1. Hf2Zr6C3 (hafnium zirconium carbide) in R-3m, no. 166: r2SCAN root-mean-square Fermi velocity 3.47 10⁵ m/s, plasma frequency along a 3.42 eV, plasma frequency along b 3.42 eV, plasma frequency along c 1.87 eV, ratio of the middle to the lowest plasma frequency 1.8
2. ZrCo2Si2 in P4/nmm: r2SCAN root-mean-square Fermi velocity 3.59 10⁵ m/s, plasma frequency along a 4.01 eV, plasma frequency along b 4.01 eV, plasma frequency along c 2.53 eV
3. intermetallic SrRhBi in Pnma, no. 62: r2SCAN root-mean-square Fermi velocity 4.11 10⁵ m/s, plasma frequency along a 2.70 eV, plasma frequency along b 3.65 eV, plasma frequency along c 3.05 eV
4. HfGa2Al in P4/mmm: r2SCAN root-mean-square Fermi velocity 10.15 10⁵ m/s, plasma frequency along a 7.76 eV, plasma frequency along b 7.76 eV, plasma frequency along c 7.28 eV